DFT results

Mo3N (P-6m2, hexagonal) by r2SCAN => cell volume 52.20 Å³, number of formula units Z 1, volume per atom 13.05 Å³
ZnHfN2 (P3m1, trigonal) by r2SCAN+rVV10 => cell volume 47.80 Å³, number of formula units Z 1, volume per atom 11.95 Å³
CSi5N8 (F-43m, cubic) by GFN1-xTB (tight binding) => cell volume 463.1 Å³, number of formula units Z 4
Cd2Hg4S5Te (P3, trigonal) by Stillinger-Weber (force field) => cell volume (12 atoms) 315.7 Å³
rock-salt lanthanum monosulphide (Fm-3m, cubic) by PBEsol => cell volume (Z = 4) 195.7 Å³
TaWO4 (Cmmm, orthorhombic) by PBEsol => cell volume 136.2 Å³, number of atoms in the cell 12, volume per atom 11.35 Å³
C6Cl8O4 (P-1) by r2SCAN+D3(BJ) => cell volume 340.2 Å³, number of atoms in the cell 18
Li6SiWS8 (P-42m, tetragonal) by PBE => cell volume 437.5 Å³, number of atoms in the cell 16
MnP-type iron monoarsenide (Pnma, orthorhombic) by PBE => cell volume (8 atoms) 108.1 Å³, volume per atom 13.51 Å³
ScZr4TaSi4 (P4/m, tetragonal) by r2SCAN => cell volume (Z = 1) 182.1 Å³
K2AgAuTe2 (C2/m, monoclinic) by PBEsol => cell volume 404.5 Å³, number of formula units Z 2
cotunnite (plumbous chloride) (Pnma, orthorhombic) by PET-OMAD-S (machine-learned potential) => cell volume 307.7 Å³, number of formula units Z 4, volume per atom 25.64 Å³
Au8InSn2 (C2/m, monoclinic) by LDA => cell volume (22 atoms) 401.1 Å³, volume per atom 18.23 Å³
zinc metatitanate (I4/mcm, tetragonal) by HSE06 => cell volume 207.2 Å³, number of atoms in the cell 20, volume per atom 10.36 Å³
LaRuIrSi2 (P4/nmm, tetragonal) by r2SCAN => cell volume 176.3 Å³, number of formula units Z 2
ordered Cd0.6Zn0.4S0.6Se0.4 (R3m, rhombohedral) by PBEsol+U => cell volume (hexagonal axes, 30 atoms) 704.5 Å³
PbCu2O3 (Cmmm, orthorhombic) by r2SCAN => cell volume (Z = 2) 164.3 Å³
K2UO4 (I4/mmm) by PBEsol => cell volume 245.6 Å³, number of atoms in the cell 14
BaPdSe (Cmcm, orthorhombic) by PBEsol => cell volume 295.6 Å³, number of atoms in the cell 12, volume per atom 24.63 Å³
TiVO4 (Pmc21) by PET-OMat-S (machine-learned potential) => cell volume (12 atoms) 201.5 Å³
SiSn (P3m1, trigonal) by WC => cell volume 214.6 Å³, number of formula units Z 4, volume per atom 26.82 Å³
KCuH2 (I-42d, tetragonal) by HSE06 => cell volume (Z = 4) 219.8 Å³
WSTe (F-43m) by mBEEF => cell volume 1076 Å³, number of formula units Z 16
K2Ag (P6/mmm) by r2SCAN => cell volume (3 atoms) 113.6 Å³